Formula; Symmetry; System; Method; Remark; Result
Ca1 Cd1 Sn1; P-62m; -; Meep, on r2SCAN; -; "wire-grid polarizer extinction ratio at 193 nm 7.9 dB; TM transmittance of the wire-grid polarizer at 193 nm 24 %"
chalcopyrite lithium aluminum ditelluride; -; gap: own, wavelength: 193, period: 100, width: 30, height: 150; Meep, on r2SCAN+rVV10; -; "wire-grid polarizer extinction ratio at 193 nm 22.4 dB; TM transmittance of the wire-grid polarizer at 193 nm 30 %"
MgSn2Sb2; Cmc21; -; Meep, on r2SCAN+rVV10; -; "wire-grid polarizer extinction ratio at 193 nm 5.9 dB; TM transmittance of the wire-grid polarizer at 193 nm 27 %"
Cd2Mn3O8; C2/m; gap: HSE06, wavelength: 193, period: 100, width: 30, height: 150; an index that was given by hand; with an index that was given by hand; "wire-grid polarizer extinction ratio at 193 nm 28.3 dB; TM transmittance of the wire-grid polarizer at 193 nm 30 %; n_film(193 nm) 2.70; extinction coefficient κ of the film at a wavelength of 193 nm 2.38"